VWCoIr (space group Pmmm) | r²SCAN | closest V–Ir contact distance 2.64 Å | closest W–Co contact distance 2.64 Å
K2MoI4Cl2 (space group C2/m) | r²SCAN+U+rVV10 | closest Mo–Cl contact distance 2.37 Å | closest Mo–I contact distance 2.80 Å | closest K–Cl contact distance 3.25 Å
K2Pd(SeO4)2 (space group P-1, #2) | r²SCAN | closest Se–O contact distance 1.62 Å | closest Pd–O contact distance 2.01 Å | closest K–O contact distance 2.68 Å
Sc5NS4 (space group I4/m, #87) | r²SCAN | closest Sc–N contact distance 2.23 Å | closest Sc–S contact distance 2.55 Å